Simulation summary

Calculations on Au5 Zr1 in C2/m with r2SCAN yield a N_4d(EF) of Zr in states/(eV·Zr atom) of 1.17 and a N_5d(EF) of Au in states/(eV·Au atom) of 0.10.
With r2SCAN, we obtain for Ag1 Al2 Zn2 in R-3m a N_4d(EF) of Ag in states/(eV·Ag atom) of 0.025, a N_3d(EF) of Zn in states/(eV·Zn atom) of 0.007 and a N_3p(EF) of Al in states/(eV·Al atom) of 0.21.